r2SCAN+rVV10 predicts that BiSb (bismuth antimonide) (R-3m) has a volume of the unit cell (hexagonal axes) of 398.9 Å³, a number of atoms in the cell of 12 and a volume per atom of 33.24 Å³.
MACE-MPA-0+D3(BJ) (machine-learned potential) gives ordered ZrS₀.₅Se₁.₅ (P3m1) a unit-cell volume of 143.8 Å³ and a number of atoms in the cell of 6.
r²SCAN predicts that CaYAuZn (P4mm) has a unit-cell volume (4 atoms) of 93.76 Å³.
r²SCAN predicts that AlPtZr (P-62m) has a conventional cell volume (9 atoms) of 159.6 Å³ and a volume per atom of 17.73 Å³.
r²SCAN predicts that Ba2Sr7Ca3 (P2/m) has a unit cell volume of 674.8 Å³, a number of formula units Z of 1 and a volume per atom of 56.23 Å³.
r²SCAN predicts that Eu(BH₄)₂ (europium(II) borohydride) (Fdd2) has a conventional cell volume (88 atoms) of 921.4 Å³ and a volume per atom of 10.47 Å³.
r2SCAN+rVV10 gives NbLiRb₂S₄ (Fddd) a unit-cell volume (Z = 8) of 1841 Å³.
SevenNet-0 (machine-learned potential) gives Sc2Pd3Ag (P4mm) a unit cell volume of 104.9 Å³ and a number of formula units Z of 1.